Ti$_{2}$NiPdSn$_{2}$ in Pm by DFT-r2SCAN => bulk modulus divided by modulus of rigidity 2.13, longitudinal acoustic velocity 5.39 km/s, shear-wave speed c$_{s}$ 2.89 km/s, average speed of sound 3.23 km/s, Debye temperature T$_{D}$ 365 K, minimum phonon thermal conductivity 0.89 W m⁻¹ K⁻¹